Simulation summary

Stillinger-Weber (force field) run on HgZn₃SeS₃ (Pmm2) finished: cell volume (8 atoms) = 175.4 Å³, volume per atom = 21.93 Å³
r²SCAN run on half-Heusler ZrCoBi finished: volume of the unit cell (Z = 4) = 236.6 Å³
r²SCAN run on CuSi2P3 (Imm2) finished: volume of the unit cell (Z = 2) = 214.0 Å³
r2SCAN+rVV10 run on gold rhodium sulfide (AuRh₂S₄) (P3̄m1) finished: unit cell volume (7 atoms) = 129.0 Å³
r²SCAN run on iridium zinc germanide (IrZn₂Ge) (P6₃/mmc) finished: unit cell volume (8 atoms) = 123.7 Å³
GFN1-xTB (tight binding) run on Ga₇NAs₆ (I4̄m2) finished: unit-cell volume = 618.2 Å³, number of atoms in the cell = 28
DFT-LDA run on sodium bisulfide (I4/m) finished: volume of the conventional unit cell = 370.3 Å³, number of formula units Z = 8
MACE-MPA-0 (machine-learned potential) run on Sc6InN7 (R-3m) finished: cell volume V (hexagonal axes) = 492.5 Å³, number of formula units Z = 3